compound; space group; functional; result
Cu2MnS2Se2Sn; C2; r²SCAN; "energy above hull 25 meV/atom; cohesive energy 3.70 eV/atom; density 4.95 g/cm³; formation energy with spin-orbit coupling -0.543 eV/atom"
Ba2MgPt; P3m1; r2SCAN+rVV10; "energy above hull 108 meV/atom; cohesive energy 3.55 eV/atom; density 5.05 g/cm³; formation energy with spin-orbit coupling -0.423 eV/atom"
C4H32Ca3O26P2; P-1; r2SCAN+rVV10; "energy above hull 59 meV/atom; cohesive energy 4.28 eV/atom; density 1.95 g/cm³"
KCdCo2Cl8; P-1; r2SCAN+U+rVV10; "energy above hull 99 meV/atom; density 3.07 g/cm³"